We ran r²SCAN on WZ aluminum arsenide and found that its cell volume (4 atoms) is 91.81 Å³.